Computed values

DFT-r2SCAN run on Rh5Pt (Cmmm) finished: conventional cell volume (Z = 2) = 167.8 Å³, volume per atom = 13.98 Å³
DFT-r2SCAN run on MgTe2O5 (C2/c) finished: unit-cell volume = 454.8 Å³, number of atoms in the cell = 32